DFT results

Q: What does r²SCAN with HSE06 band edges give for Be vacancy in BeZnSi2P4 in I-4 (in the growth that favours it most) (remark: further charges may be stable)?
A: The defect formation energy at mid-gap is 1.90 eV.

Q: What does r²SCAN+rVV10 with HSE06 band edges give for a H interstitial defect (H_i) in pyrite-type MgTe2 (at the chemical potential limit most favorable to the defect)?
A: The defect formation energy at mid-gap is 1.88 eV.

Q: What does r²SCAN+rVV10 with HSE06 band edges give for Si substituting for As (Si_As) in As4 Sn1 Sr3 in Pnma (position 8d, fractional coordinates 0.13, 0.53, 0.96, growth limit with the lowest E_form for this defect)?
A: The defect formation energy at mid-gap is 1.48 eV.

Task: estimate the r²SCAN with HSE06 band edges result for Ba vacancy in BaSr2AlO4F in I4/mcm (in the growth that favours it most).
Answer: defect formation energy at mid-gap -0.60 eV